Simulation summary

LaAu₂Zn₂ (I4/mmm), uniaxially strained by +1.5% along [001], zero transverse strain
functional: MACE-MPA-0 (machine-learned potential)
lowest optical phonon at the zone centre (negative if imaginary): 49.25 cm⁻¹

Sr4Ge5Si2 (P2/m)
functional: DFT (r2SCAN)
elastic constant (C11): 86.8 GPa
elastic constant (C12): 24.7 GPa
elastic constant (C13): 30.5 GPa
elastic constant (C22): 99.7 GPa
elastic constant (C23): 24.6 GPa
elastic constant (C33): 92.4 GPa